Calculations on GeSi3 (I-42d) with GFN1-xTB (tight binding) yield a unit cell volume of 360.9 Å³ and a number of formula units Z of 4. Calculations on rhombohedral FOY (R-3m) with GGA-PBEsol yield a volume of the conventional unit cell (hexagonal axes) of 231.9 Å³ and a number of formula units Z of 6.